r2SCAN+rVV10 run on rubidium zinc phosphide (RbZn4P3) (P4/mmm, No. 123) finished: conventional cell volume (Z = 1) = 161.6 Å³